Simulation summary

CeOCl (P4/nmm) by r2SCAN+rVV10 -> magnetic moment 0.33 μB/atom
WMoF6 (Fm-3m) by r2SCAN+U -> magnetic moment 0.00 μB/atom
Na5V4O8 (P-3m1) by r2SCAN -> magnetic moment 0.01 μB/atom
Ga2PHSe (P-3m1) by rev-vdW-DF2 -> magnetic moment 0.00 μB/atom
Li2ZrTeO6 (R3) by r2SCAN -> magnetic moment 0.00 μB/atom
Tl2FeGaO4 (I-4) by r2SCAN+rVV10 -> magnetic moment 0.00 μB/atom
rock-salt CsH (Fm-3m) by HSE06 -> magnetic moment 0.00 μB/atom
LuGaAlSi2 (P3m1) by r2SCAN -> magnetic moment 0.00 μB/atom
K3InBr4 (Fmm2) by r2SCAN+rVV10 -> magnetic moment 0.00 μB/atom
PaNiSi (P-3m1) by r2SCAN -> magnetic moment 0.00 μB/atom
In7GeIrO8 (F-43m) by r2SCAN -> magnetic moment 0.00 μB/atom
TiTaAlC (P-3m1) by r2SCAN -> magnetic moment 0.00 μB/atom